First-principles data

crystal & symmetry & method & result \\
\hline
BaIrAl2 & R3m & r²SCAN & states at the Fermi level per eV per atom of its element (Ba 5d) 0.41; states at the Fermi level per eV per atom of its element (Ir 5d) 0.33; states at the Fermi level per eV per atom of its element (Al 3p) 0.36 \\
Y8SnAs3Te4 & R-3m & r2SCAN+rVV10 & states at the Fermi level per eV per atom of its element (Y 4d) 0.60; states at the Fermi level per eV per atom of its element (Sn 5s) 0.003; states at the Fermi level per eV per atom of its element (Sn 5p) 0.13; states at the Fermi level per eV per atom of its element (As 4s) 0.004; states at the Fermi level per eV per atom of its element (As 4p) 0.065; states at the Fermi level per eV per atom of its element (Te 5s) 0.004 \\
MnNi4 & Immm & r²SCAN & states at the Fermi level per eV per atom of its element (Mn 3d) 0.19; states at the Fermi level per eV per atom of its element (Ni 3d) 0.71 \\
AgMg2GeTe4 & I-42m & r2SCAN+rVV10 & states at the Fermi level per eV per atom of its element (Ag 4d) 0.10; states at the Fermi level per eV per atom of its element (Ge 4s) 0.84; states at the Fermi level per eV per atom of its element (Ge 4p) 0.044; states at the Fermi level per eV per atom of its element (Te 5s) 0.020; states at the Fermi level per eV per atom of its element (Te 5p) 0.68 \\
CeRhPbH2 & P6_3/mmc & r²SCAN & states at the Fermi level per eV per atom of its element (Ce 5d) 0.78; states at the Fermi level per eV per atom of its element (Ce 4f) 0.70; states at the Fermi level per eV per atom of its element (Rh 4d) 0.76; states at the Fermi level per eV per atom of its element (Pb 6s) 0.011; states at the Fermi level per eV per atom of its element (Pb 6p) 0.88; states at the Fermi level per eV per atom of its element (H 1s) 0.027 \\
Li2ZrSnSe4 & P2/m & r²SCAN & states at the Fermi level per eV per atom of its element (Zr 4d) 0.51; states at the Fermi level per eV per atom of its element (Sn 5s) 0.090; states at the Fermi level per eV per atom of its element (Sn 5p) 0.005; states at the Fermi level per eV per atom of its element (Se 4p) 0.056 \\
HfPd4Au3 & P4/mmm & r²SCAN & states at the Fermi level per eV per atom of its element (Hf 5d) 0.31; states at the Fermi level per eV per atom of its element (Pd 4d) 0.10; states at the Fermi level per eV per atom of its element (Au 5d) 0.089 \\
Ti4ZnC2 & Cmcm & r²SCAN & states at the Fermi level per eV per atom of its element (Ti 3d) 0.72; states at the Fermi level per eV per atom of its element (Zn 3d) 0.028; states at the Fermi level per eV per atom of its element (C 2p) 0.063 \\
Cu3O4 & Ibam & r²SCAN & states at the Fermi level per eV per atom of its element (Cu 3d) 0.36; states at the Fermi level per eV per atom of its element (O 2p) 0.25 \\
Pt2NiSn & P4/mmm & r²SCAN & states at the Fermi level per eV per atom of its element (Pt 5d) 0.22; states at the Fermi level per eV per atom of its element (Ni 3d) 0.47; states at the Fermi level per eV per atom of its element (Sn 5s) 0.001; states at the Fermi level per eV per atom of its element (Sn 5p) 0.060 \\
Sr2Pd15Au2 & R-3m & r²SCAN & states at the Fermi level per eV per atom of its element (Sr 4d) 0.16; states at the Fermi level per eV per atom of its element (Pd 4d) 1.15; states at the Fermi level per eV per atom of its element (Au 5d) 0.15 \\
Sr3Ca12La & P4/mmm & r²SCAN & states at the Fermi level per eV per atom of its element (Sr 4d) 1.12; states at the Fermi level per eV per atom of its element (Ca 3d) 0.63; states at the Fermi level per eV per atom of its element (La 5d) 0.98; states at the Fermi level per eV per atom of its element (La 4f) 0.085 \\
CaTl3 & Pm-3m & r²SCAN & states at the Fermi level per eV per atom of its element (Ca 3d) 0.43; states at the Fermi level per eV per atom of its element (Tl 6s) 0.070; states at the Fermi level per eV per atom of its element (Tl 6p) 0.40 \\
La2Ni3Ga & Fmmm & r²SCAN & states at the Fermi level per eV per atom of its element (La 5d) 0.77; states at the Fermi level per eV per atom of its element (La 4f) 0.086; states at the Fermi level per eV per atom of its element (Ni 3d) 0.54; states at the Fermi level per eV per atom of its element (Ga 4s) 0.067; states at the Fermi level per eV per atom of its element (Ga 4p) 0.73 \\
MgHfTi & P4/nmm & r²SCAN & states at the Fermi level per eV per atom of its element (Hf 5d) 0.58; states at the Fermi level per eV per atom of its element (Ti 3d) 0.97 \\
Cr2NiRh5 & I4/mmm & r²SCAN & states at the Fermi level per eV per atom of its element (Cr 3d) 1.05; states at the Fermi level per eV per atom of its element (Ni 3d) 1.02; states at the Fermi level per eV per atom of its element (Rh 4d) 0.95 \\